Computed values

V-Ni-Cu compound V2Ni9Cu (P4/mmm); DFT (r2SCAN); hull distance 10 meV/atom; atomization energy per atom 4.73 eV per atom; N(EF) 0.51 per eV per atom; bare Sommerfeld coefficient 14.4 mJ/(mol K²); mass per unit volume 8.90 g/cm^3
Ti4InGaC2 (titanium indium gallium carbide) (P-6m2); DFT (r2SCAN); hull distance 4 meV/atom; atomization energy per atom 5.72 eV per atom; N(EF) 0.30 per eV per atom; bare Sommerfeld coefficient 5.68 mJ/(mol K²); mass per unit volume 5.80 g/cm^3